DFT results

According to r2SCAN, Mo2Co6P3 (Pmmn) has a formation energy from the elements of -0.33 eV per atom. According to r2SCAN, Ba2BiRuO6 (Fm-3m) has a maximum sphere-projected spin moment of 1.64 μB. At the r²SCAN+rVV10 level, SrTa3Se6 (P63/mcm) shows an interband ε_2 at 0.5 eV of 0.12, an interband ε_2 at 0.75 eV of 0.00, an interband ε_2 at 1 eV of 0.00, an interband ε_2 at 1.25 eV of 0.00, an interband ε_2 at 1.5 eV of 0.04 and an interband ε_2 at 2 eV of 5.0. At the HSE06 + SOC level, valence-band holes in MgCdSi2As4 (I-4) shows a 600 K Seebeck coefficient when doped to 1e+18 carriers per cubic centimeter of 587 μV/K, a 600 K Seebeck coefficient when doped to 1e+19 carriers per cubic centimeter of 395 μV/K, a 600 K Seebeck coefficient when doped to 1e+20 carriers per cubic centimeter of 233 μV/K and a 600 K Seebeck coefficient when doped to 1e+21 carriers per cubic centimeter of 113 μV/K. According to r²SCAN with HSE06 band edges, Pr on Y's site in YSc3Se6 (P21/m) (in the growth that favours it most) has a formation energy with the Fermi level at midgap of 0.01 eV. According to r²SCAN + SOC, valence-band holes in Cd2Sn2As3P (C2) (remark: The undoped crystal's own electrons and holes change the coefficient by 10 μV/K or more up to 10¹⁸ per cm³ at 300 K, up to 10¹⁹ at 600 K and up to 10¹⁹ at 900 K, and the second set's often at heavier doping and lower temperature too. Those values, of which some even have their sign reversed, hang on the gap, and on giving electrons and holes the same relaxation time. r2SCAN usually makes a gap too narrow. HSE06 gives these bands a gap of 0.50 eV) has a maximum power factor divided by relaxation time at 300 K with a Seebeck coefficient magnitude of at least 100 μV/K of 6.8 ×10¹⁰ W/(m K² s) and a maximum power factor divided by relaxation time at 600 K with a Seebeck coefficient magnitude of at least 100 μV/K of 30 ×10¹⁰ W/(m K² s). According to r²SCAN+U, NiCoP4O12 (C2/c) (at 300 K) has a median v_g of heat-carrying phonons of 2.9 km s⁻¹ and a median lifetime of heat-carrying phonons of 3.7 ps. According to MACE-MPA-0 (machine-learned potential), SrCaS4 (C2/m) has a bulk modulus of 40 GPa. At the r²SCAN with HSE06 band edges level, a Sc self-interstitial in Sc2Se2S (C2/m) (remark: further charges may be stable) shows a number of unpaired electrons in the +3 charge state of 0.00 and a number of unpaired electrons in the +2 charge state of 1. According to r²SCAN+U, NiPtO3 (R-3) has a C15 of -23.2 GPa. At the r2SCAN level, MgMn2Pd5 (I4/mmm) shows an interband ε_2 at 0.5 eV of 67, an interband ε_2 at 0.75 eV of 57, an interband ε_2 at 1 eV of 29, an interband ε_2 at 1.25 eV of 35, an interband ε_2 at 1.5 eV of 34 and an interband ε_2 at 2 eV of 28. According to r²SCAN+U, Ca2FeMoO6 (C2/m) has an electron effective mass at 18° from the normal to the bc plane of 1.2 m0, an electron effective mass along the b axis of 1.7 m0 and an electron effective mass along a direction 18° from [001] of 3.4 m0. At the r²SCAN + SOC level, CsRbHfO3 (C2/c) shows a valence-band spin-splitting energy of 0.00 meV, a k-linear spin-splitting coefficient of the valence band of 0.00 eV Å, a magnitude of the conduction-band spin splitting of 0.00 meV and a spin-splitting coefficient α for conduction electrons of 0.00 eV Å. At the r2SCAN level, SrRhGa3 (I4mm) shows a volume-normalised absorption cross-section of a small spherical particle in water over 400–700 nm of 27 μm²/μm³ and a volume-normalised absorption cross-section of a small spherical particle in water over 700–1350 nm of 3.3 μm²/μm³. At the r2SCAN level, CaNi5Sn (Pnma) shows a V_zz(Ca) of 1.31 ×10²¹ V/m², an EFG asymmetry parameter η at the Ca site of 0.32, a modulus of the calcium nuclear quadrupole coupling e²Qq/h of 1.29 MHz, a highest nuclear quadrupole resonance frequency of calcium of 0.273 MHz, a V_zz(Sn) of -6.81 ×10²¹ V/m² and an EFG asymmetry parameter η at the Sn site of 0.80. According to r2SCAN, Ba2Al3Ge (Pmm2) has a spectral reflectance R(λ) at 450 nm of 44 %, a spectral reflectance R(λ) at 550 nm of 38 %, a spectral reflectance R(λ) at 633 nm of 42 % and a spectral reflectance R(λ) at 650 nm of 42 %. According to r²SCAN+rVV10, CsAgSnBr4 (P21/m) has a V_zz(Sn) of -13.8 ×10²¹ V/m² and an EFG asymmetry parameter η at the Sn site of 0.53. At the r²SCAN+U level, the low-temperature 4H-strontium manganese trioxide(010) surface (top layer a half-occupied layer of Sr2O2, then 2 O) shows a sphere-integrated magnetisation of the outermost manganese atoms of 2.43 μB. At the r2SCAN level, Sc4AuSnN (Cmcm) shows a Sn 5p orbital occupancy per atom of 3.5, a DOS-weighted average of E − E_F over occupied Sn 5p states of -2.14 eV, a N 2p orbital occupancy per atom of 4.2 and a DOS-weighted average of E − E_F over occupied N 2p states of -4.15 eV. According to r²SCAN+rVV10, AgMn2AlTe4 (P-4m2) has a calculated band gap of 0.96 eV. At the PBEsol+DMFT at 600 K with a fixed double counting level, CoNi4Be (P4/mmm) shows a magnetic-ion contribution to the states at the poorer edge of the DMFT gap (0 if there is no gap or a wide band sets it) of 0.00 % and an average long-lived magnetic moment of the Co atoms from DMFT of 1.08 μB. According to r²SCAN+rVV10, a V(110) coating on Sr-ended SrHfO3(101) (orthorhombic perovskite type) (remark: this method failed a lab check: a work of adhesion's change between two substrates) has an interfacial work of separation of 1.49 J/m^2, a W_ad (capped at 2γ_metal) of 1.49 J/m^2 and a θ_c of 119 °. According to r2SCAN, La3Cu2Sn3 (Cmcm) (remark: the magnetic order is undecided) has a maximum atomic magnetic moment μ_max of 0.18 μB, a saturation magnetic polarisation J_s of 0.00 T, an unsigned degree of spin polarisation at E_F of 0.00 % and an energy by which FM order is favored over the best competing order of -2 meV per magnetic atom. At the r2SCAN level, the rhombohedral trinickel carbide(0001) surface (top layer 3 Ni, then C) shows an electron work function of 5.12 eV. At the r2SCAN level, Cr3Fe3GeAs2 (P-62m) shows a saturation magnetic polarisation J_s of 0.43 T and a spin polarization at the Fermi level of 37 %. At the r2SCAN level, Mn substituting for Co in Fe3Co4Al (P4/mmm) (1 in 16) (remark: doubtful: it includes the strain energy of another functional's geometry) shows a ΔE_sub of 1.22 eV. At the r2SCAN level, SrIrPdGa2 (P4/nmm) shows an interband ε_2 at 0.5 eV of 85, an interband ε_2 at 0.75 eV of 42, an interband ε_2 at 1 eV of 33, an interband ε_2 at 1.25 eV of 24, an interband ε_2 at 1.5 eV of 22 and an interband ε_2 at 2 eV of 15. According to r²SCAN+rVV10 shifted to the HSE06 gap, Rb3NaCe2Se6 (C2/m) has a refractive index along c* at a wavelength of 589 nm of 2.54, a n (E ∥ a, λ = 589 nm) of 3.18 and a real part of the refractive index for E ∥ b at 589 nm of 3.19. According to r2SCAN, Sr3PdZn (P21/m) has a lightness in the CIE L*a*b* color space of 79, a CIELAB red-green coordinate a* of -1, a colour coordinate b* of 6 and a C* (CIELAB color) of 6. According to r²SCAN+U, CaCoAs2O7 (P21/c) has an electron effective mass at 5° from the normal to the bc plane of 0.46 m0, an electron effective mass along a direction 5° from [001] of 0.49 m0 and an electron effective mass along the b axis of 0.54 m0. At the r2SCAN level, Na3Li3CdCl8 (R-3m) shows an energy above hull (E_hull) of 12 meV/atom, a cohesive energy of 3.23 eV per atom and a density ρ of 2.57 g/cm³. At the PBEsol+DMFT at 600 K with a fixed double counting, paramagnetic level, C36 TiCo2 (P63/mmc) shows an energy gap from paramagnetic DMFT of 0.0 eV, an effective mass enhancement from dynamical mean-field theory of 1.44, a DMFT Sommerfeld coefficient per mole of formula units of 16.9 mJ/(mol K²), a maximum instantaneous local moment along a single axis (DMFT) of 1.64 μB and a maximum single-axis long-lived local moment of the paramagnetic phase from DMFT of 0.28 μB.